{"formula": "C2H2O4Pb", "sg": "#19", "xc": "r2SCAN+rVV10 shifted to the HSE06 gap", "direct absorption edge (α = 1 μm⁻¹) [eV]": 5.39, "calculated absorption edge offset above Eg [eV]": 0.18, "direct absorption edge (α = 10 μm⁻¹) [eV]": 5.62, "coefficient of direct absorption for 589 nm light [per μm]": 0.00, "theoretical maximum power conversion efficiency of a 0.5 μm thick solar cell from direct absorption [%]": 0.0}